Compound; Symmetry; Method; Remark; Bulk over shear modulus; Longitudinal sound speed [km/s]; Transverse sound speed [km/s]; Mean sound speed [km/s]; Debye temperature [K]; Minimum lattice thermal conductivity [W/(m K)]
KIrZnH6; P312; r²SCAN; -; 2.61; 3.63; 1.83; 2.05; 267; 0.78
Ba3Zn3Ga2; Cmcm; r²SCAN; metallic, and in good metals electrons carry most of the heat; 2.42; 2.84; 1.47; 1.64; 159; 0.34
MgPtTeO6; P42nm; r²SCAN; -; 2.11; 6.57; 3.54; 3.95; 531; 1.5
LiMg2RuH7; P6_3/mmc; r²SCAN; -; 1.41; 6.48; 3.91; 4.33; 616; 1.8
Nb4SnC2Sb; P-6m2; r²SCAN; metallic, and in good metals electrons carry most of the heat; 2.07; 5.84; 3.16; 3.53; 418; 1.1
Sr2Mg3Pt2; C2/m; r²SCAN; metallic, and in good metals electrons carry most of the heat; 1.97; 3.67; 2.02; 2.25; 231; 0.51
BaAlF6; R-3m; r²SCAN; metallic, and in good metals electrons carry most of the heat; 2.56; 4.68; 2.37; 2.66; 332; 0.92
Rb2FeF5; Pnma; r2SCAN+U; -; 1.75; 3.99; 2.27; 2.52; 296; 0.73
filled beta-Mn-type Mo3Pt2N; -; r²SCAN; metallic, and in good metals electrons carry most of the heat; 2.26; 5.95; 3.14; 3.51; 440; 1.2
W4FeIr5; P4/mmm; r²SCAN; metallic, and in good metals electrons carry most of the heat; 1.77; 5.43; 3.08; 3.42; 417; 1.1
AgMn2InSe4; I-42m; r2SCAN+rVV10; -; 4.15; 3.71; 1.59; 1.79; 180; 0.44
Sc3Ru3SiAs2; P-62m; r²SCAN; metallic, and in good metals electrons carry most of the heat; 1.75; 6.42; 3.66; 4.07; 482; 1.2